Simulation summary

## Ba2ZrGeO6 (space group Fm-3m)
r2SCAN shifted to the HSE06 gap results
long-wavelength refractive index: 2.03
high-frequency relative permittivity: 4.13
real part of the complex refractive index at 589 nm: 2.07
Abbe number V<sub>d</sub>: 42
direct absorption onset at α = 1 μm⁻¹: 5.92 eV
theoretical onset energy in excess of the band gap E<sub>g</sub>: 0.32 eV

## Cs<sub>3</sub>K<sub>2</sub>TlF<sub>6</sub> (space group C2/m, No. 12)
r2SCAN shifted to the HSE06 gap results
long-wavelength refractive index: 1.58
high-frequency relative permittivity: 2.50
real part of the complex refractive index at 589 nm: 1.60
birefringence in the long-wavelength limit: 0.006
birefringence (λ = 589 nm): 0.007
Abbe number V<sub>d</sub>: 44

## HgCd<sub>4</sub>Cl<sub>8</sub> (space group C2/m, No. 12)
r2SCAN+rVV10 shifted to the HSE06 gap results
long-wavelength refractive index: 1.93
high-frequency relative permittivity: 3.74
real part of the complex refractive index at 589 nm: 1.99
birefringence in the long-wavelength limit: 0.044
birefringence (λ = 589 nm): 0.054
direct absorption onset at α = 1 μm⁻¹: 3.38 eV

## SrAg<sub>2</sub>NpCl<sub>8</sub> (space group P-1, No. 2)
r2SCAN+rVV10 shifted to the HSE06 gap results
long-wavelength refractive index: 1.86
high-frequency relative permittivity: 3.47
real part of the complex refractive index at 589 nm: 1.93
birefringence in the long-wavelength limit: 0.106
birefringence (λ = 589 nm): 0.169
direct absorption onset at α = 1 μm⁻¹: 2.46 eV

## MgAl<sub>4</sub>VO<sub>8</sub> (space group R3m, No. 160)
r2SCAN+U shifted to the HSE06 gap results
long-wavelength refractive index: 1.76
high-frequency relative permittivity: 3.09
real part of the complex refractive index at 589 nm: 1.78
birefringence in the long-wavelength limit: 0.025
birefringence (λ = 589 nm): 0.029
direct absorption onset at α = 1 μm⁻¹: 4.90 eV

## C<sub>5</sub>H<sub>9</sub>NO<sub>2</sub> (space group P2<sub>1</sub>2<sub>1</sub>2<sub>1</sub>, No. 19)
r2SCAN+rVV10 shifted to the HSE06 gap results
long-wavelength refractive index: 1.58
high-frequency relative permittivity: 2.50
real part of the complex refractive index at 589 nm: 1.59
birefringence in the long-wavelength limit: 0.045
birefringence (λ = 589 nm): 0.047
Abbe number V<sub>d</sub>: 64

## Ba<sub>2</sub>AuBi (space group Fm-3m, No. 225)
r2SCAN shifted to the HSE06 gap+SOC results
long-wavelength refractive index: 4.45
high-frequency relative permittivity: 19.8
real part of the complex refractive index at 589 nm: 3.38
direct absorption onset at α = 1 μm⁻¹: 0.85 eV
theoretical onset energy in excess of the band gap E<sub>g</sub>: 0.29 eV
direct absorption onset at α = 10 μm⁻¹: 1.00 eV

## Ta<sub>3</sub>SBr<sub>4</sub>Cl<sub>3</sub> (space group P3m1, No. 156)
r2SCAN+rVV10 shifted to the HSE06 gap results
long-wavelength refractive index: 2.52
high-frequency relative permittivity: 6.33
real part of the complex refractive index at 589 nm: 2.20
birefringence in the long-wavelength limit: 0.391
birefringence (λ = 589 nm): 0.312
direct absorption onset at α = 1 μm⁻¹: 1.71 eV

## LiTaO<sub>3</sub> (space group P4/mbm, No. 127)
r2SCAN shifted to the HSE06 gap results
long-wavelength refractive index: 2.10
high-frequency relative permittivity: 4.39
real part of the complex refractive index at 589 nm: 2.16
birefringence in the long-wavelength limit: 0.008
birefringence (λ = 589 nm): 0.010
Abbe number V<sub>d</sub>: 25
experimental value: LiTaO3 (R3c): refractive index = 2.18 (at 633 nm, zero field), electronic permittivity = 4.73 (single crystal, at 500 nm, in the basal plane, square of index near 500 nm, not long-wavelength limit), size of the birefringence = 0.002 (at 632.8 nm)

## SrCaPdO<sub>3</sub> (space group C2/m, No. 12)
r2SCAN shifted to the HSE06 gap results
long-wavelength refractive index: 2.18
high-frequency relative permittivity: 4.73
real part of the complex refractive index at 589 nm: 2.28
birefringence in the long-wavelength limit: 0.225
birefringence (λ = 589 nm): 0.293
direct absorption onset at α = 1 μm⁻¹: 3.36 eV

## C<sub>6</sub>H<sub>12</sub>FeN<sub>8</sub>O<sub>8</sub> (space group P-1, No. 2)
r2SCAN+rVV10 shifted to the HSE06 gap results
long-wavelength refractive index: 1.88
high-frequency relative permittivity: 3.55
real part of the complex refractive index at 589 nm: 2.02
birefringence in the long-wavelength limit: 0.641
birefringence (λ = 589 nm): 0.808
Abbe number V<sub>d</sub>: 5.7

## Mn<sub>2</sub>PtO<sub>6</sub> (space group P321, No. 150)
r2SCAN+U shifted to the HSE06 gap results
long-wavelength refractive index: 3.12
high-frequency relative permittivity: 9.75
real part of the complex refractive index at 589 nm: 4.00
birefringence in the long-wavelength limit: 0.082
birefringence (λ = 589 nm): 0.203
direct absorption onset at α = 1 μm⁻¹: 1.75 eV

## RbAuF<sub>4</sub> (space group I4/mcm, No. 140)
r2SCAN shifted to the HSE06 gap results
long-wavelength refractive index: 1.55
high-frequency relative permittivity: 2.40
real part of the complex refractive index at 589 nm: 1.57
birefringence in the long-wavelength limit: 0.081
birefringence (λ = 589 nm): 0.087
Abbe number V<sub>d</sub>: 49

## La<sub>6</sub>FeGe<sub>2</sub>S<sub>14</sub> (space group P3, No. 143)
r2SCAN shifted to the HSE06 gap results
long-wavelength refractive index: 2.38
high-frequency relative permittivity: 5.68
real part of the complex refractive index at 589 nm: 2.48
birefringence in the long-wavelength limit: 0.027
birefringence (λ = 589 nm): 0.033
direct absorption onset at α = 1 μm⁻¹: 3.39 eV

## C<sub>10</sub>H<sub>10</sub>Br<sub>6</sub>CuN<sub>2</sub> (space group P-1, No. 2)
r2SCAN+rVV10 shifted to the HSE06 gap results
long-wavelength refractive index: 1.84
high-frequency relative permittivity: 3.39
real part of the complex refractive index at 589 nm: 1.94
birefringence in the long-wavelength limit: 0.156
birefringence (λ = 589 nm): 0.191
direct absorption onset at α = 1 μm⁻¹: 2.34 eV

## Cs<sub>2</sub>RbBr<sub>3</sub> (space group P-3m1, No. 164)
r2SCAN+rVV10 shifted to the HSE06 gap results
long-wavelength refractive index: 1.62
high-frequency relative permittivity: 2.61
real part of the complex refractive index at 589 nm: 1.64
birefringence in the long-wavelength limit: 0.001
birefringence (λ = 589 nm): 0.002
Abbe number V<sub>d</sub>: 38

## Cs<sub>2</sub>RbBiCl<sub>6</sub> (space group P2<sub>1</sub>/c, No. 14)
r2SCAN shifted to the HSE06 gap+SOC results
long-wavelength refractive index: 1.76
high-frequency relative permittivity: 3.10
real part of the complex refractive index at 589 nm: 1.81
birefringence in the long-wavelength limit: 0.013
birefringence (λ = 589 nm): 0.014
Abbe number V<sub>d</sub>: 18

## Na<sub>3</sub>Dy<sub>2</sub>YTe<sub>6</sub> (space group C2/m, No. 12)
r2SCAN+rVV10 shifted to the HSE06 gap results
long-wavelength refractive index: 2.61
high-frequency relative permittivity: 6.80
real part of the complex refractive index at 589 nm: 2.93
birefringence in the long-wavelength limit: 0.168
birefringence (λ = 589 nm): 0.301
direct absorption onset at α = 1 μm⁻¹: 2.88 eV

## C<sub>16</sub>H<sub>15</sub>N<sub>3</sub>O<sub>2</sub> (space group Cc, No. 9)
r2SCAN+rVV10 shifted to the HSE06 gap results
long-wavelength refractive index: 1.86
high-frequency relative permittivity: 3.44
real part of the complex refractive index at 589 nm: 1.92
birefringence in the long-wavelength limit: 0.514
birefringence (λ = 589 nm): 0.606
Abbe number V<sub>d</sub>: 16

## rhombohedral LaCuO<sub>3</sub>
r2SCAN shifted to the HSE06 gap results
long-wavelength refractive index: 3.23
high-frequency relative permittivity: 10.4
real part of the complex refractive index at 589 nm: 4.51
birefringence in the long-wavelength limit: 0.053
birefringence (λ = 589 nm): 0.118
direct absorption onset at α = 1 μm⁻¹: 2.35 eV

## CsRb<sub>2</sub>I<sub>2</sub>Br (space group I4/mmm, No. 139)
r2SCAN+rVV10 shifted to the HSE06 gap results
long-wavelength refractive index: 1.67
high-frequency relative permittivity: 2.81
real part of the complex refractive index at 589 nm: 1.71
birefringence in the long-wavelength limit: 0.004
birefringence (λ = 589 nm): 0.004
Abbe number V<sub>d</sub>: 30

## TiMo(PO4)3 (space group R3c)
r2SCAN+U shifted to the HSE06 gap results
long-wavelength refractive index: 1.94
high-frequency relative permittivity: 3.78
real part of the complex refractive index at 589 nm: 2.05
birefringence in the long-wavelength limit: 0.029
birefringence (λ = 589 nm): 0.032
direct absorption onset at α = 1 μm⁻¹: 1.97 eV

## CsLaCuO3 (space group C2/m)
r2SCAN shifted to the HSE06 gap results
long-wavelength refractive index: 2.13
high-frequency relative permittivity: 4.55
real part of the complex refractive index at 589 nm: 2.28
birefringence in the long-wavelength limit: 0.586
birefringence (λ = 589 nm): 0.865
direct absorption onset at α = 1 μm⁻¹: 3.33 eV

## NaIn(SeO<sub>4</sub>)<sub>2</sub> (space group C2/m, No. 12)
r2SCAN shifted to the HSE06 gap results
long-wavelength refractive index: 1.71
high-frequency relative permittivity: 2.91
real part of the complex refractive index at 589 nm: 1.73
birefringence in the long-wavelength limit: 0.043
birefringence (λ = 589 nm): 0.045
Abbe number V<sub>d</sub>: 45